Computed values

[PBE] Ta4AlTe4Se4 (F-43m): volume of the unit cell (Z = 4) = 1338 Å³, volume per atom = 25.74 Å³
[r²SCAN] Tb4ReGa12 (Im-3m, no. 229): cell volume V = 633.8 Å³, number of atoms in the cell = 34, volume per atom = 18.64 Å³